AlGaAg2Se4 (space group I-4, #82) was studied in r2SCAN+rVV10, where its phonon contribution to the Helmholtz free energy (T = 50 K) equals 28 meV/atom, its phonon contribution to the Helmholtz free energy (T = 100 K) equals 21 meV/atom, its phonon contribution to the Helmholtz free energy (T = 200 K) equals -4 meV/atom, its phonon contribution to the Helmholtz free energy (T = 298 K) equals -39 meV/atom, its phonon contribution to the Helmholtz free energy (T = 600 K) equals -192 meV/atom and its phonon contribution to the Helmholtz free energy (T = 1000 K) equals -453 meV/atom.
ZnC2S2O6F6 (space group R-3) was studied in HSE06, where its calculated bandgap energy equals 8.14 eV.